Computed values

Calculations on Ta3O7F in Cmm2 with DFT (r2SCAN) yield a unit cell volume of 533.3 Å³ and a number of atoms in the cell of 44.

With DFT (r2SCAN), we obtain for SrPdIn2 in Cmcm, no. 63 a unit cell volume (Z = 4) of 395.4 Å³.

With rigid-ion Morse (force field), we obtain for BaSrZr2O6 in Fm-3m, no. 225 a unit cell volume (40 atoms) of 583.4 Å³.

Calculations on Sr2SI2 in R-3m, no. 166 with SevenNet-0+D3(BJ) (machine-learned potential) yield a unit cell volume (hexagonal axes) of 543.8 Å³ and a number of formula units Z of 3.

Calculations on W7Ti in P-4m2, no. 115 with DFT (r2SCAN) yield a unit cell volume of 128.8 Å³ and a number of formula units Z of 1.

Calculations on Au2PdAg in F-43m, no. 216 with DFT (PBE) yield a unit cell volume (16 atoms) of 276.5 Å³.

With TM, we obtain for LuSiO in R-3m a unit cell volume (hexagonal axes, 18 atoms) of 289.3 Å³ and a volume per atom of 16.07 Å³.

With HSE06+D3, we obtain for RbTaSI4 in C2 a unit cell volume (Z = 2) of 546.7 Å³.

With optPBE-vdW, we obtain for In2SnAs in P6_3/mmc, no. 194 a unit cell volume of 218.8 Å³, a number of atoms in the cell of 8 and a volume per atom of 27.35 Å³.

Calculations on PrCoAl4 in Pmma, no. 51 with DFT (r2SCAN) yield a unit cell volume (12 atoms) of 212.8 Å³.

With hybrid DFT (HSE06), we obtain for Ag4Al in Immm, no. 71 a unit cell volume of 171.7 Å³ and a number of atoms in the cell of 10.

With DFT (r2SCAN), we obtain for Ta2NbVO10 in Pm, no. 6 a unit cell volume of 230.4 Å³, a number of formula units Z of 1 and a volume per atom of 16.46 Å³.

With r²SCAN+rVV10, we obtain for MgSc2Sn2 in P4/mbm, no. 127 a unit cell volume (10 atoms) of 230.8 Å³.

Calculations on Ti3Ge in Pm-3m, no. 221 with DFT (r2SCAN) yield a unit cell volume (Z = 1) of 63.84 Å³.

Calculations on ordered TaAs0.5P0.5 in Imm2, no. 44 with DFT (PBE) yield a unit cell volume of 134.2 Å³ and a number of atoms in the cell of 8.

With CHGNet 0.3.0 (machine-learned potential), we obtain for ilmenite ZnSnO3 a unit cell volume (hexagonal axes, 30 atoms) of 358.0 Å³.